Within HSE06, Fe<sub>Si</sub> in amorphous silicon-nitrogen-oxygen (40 at.% Si, 40 at.% N and 20 at.% O) (remark: this method failed its lab check in oxides; a learned potential made the glass; the carrier often lies away from the defect) is found to have a CTL standard deviation across sites, (+1/0), relative to E<sub>VBM</sub> of 0.56 eV.
Within HSE06, P<sub>O</sub> in amorphous aluminum-oxygen (40 at.% Al and 60 at.% O) (remark: this method failed its lab check; a learned potential made the glass) is found to have a CTL standard deviation across sites, (+1/0), relative to E<sub>VBM</sub> of 0.60 eV, a CTL standard deviation across sites, (0/-1), relative to E<sub>VBM</sub> of 0.35 eV and a CTL standard deviation across sites, (+1/-1), relative to E<sub>VBM</sub> of 0.28 eV.
Mg<sub>i</sub> in amorphous silicon-oxygen (33.3 at.% Si and 66.7 at.% O) was studied in HSE06 (remark: this method failed its lab check; a learned potential made the glass; HSE06 spreads holes too much in silica), where its CTL standard deviation across sites, (+2/+1), relative to E<sub>VBM</sub> equals 0.38 eV and its CTL standard deviation across sites, (+1/0), relative to E<sub>VBM</sub> equals 0.25 eV.
Within HSE06, F<sub>O</sub> in amorphous gallium-oxygen (40 at.% Ga and 60 at.% O) (remark: this method failed its lab check; a learned potential made the glass; only 2 of 6 sites gave a value) is found to have a CTL standard deviation across sites, (+1/0), relative to E<sub>VBM</sub> of 0.21 eV and a CTL standard deviation across sites, (0/-1), relative to E<sub>VBM</sub> of 0.74 eV.